According to r²SCAN, KPd₂P₂ (C2/m, no. 12) has a plasma frequency of 3.47 eV, a rms Fermi velocity of 6.09 ×10⁵ m/s, a resistivity times mean free path of 27.1 ×10⁻¹⁶ Ω m², a lowest plasma frequency of 0.51 eV, a highest plasma frequency of 4.75 eV and a resistivity times mean free path along best axis of 14.9 ×10⁻¹⁶ Ω m².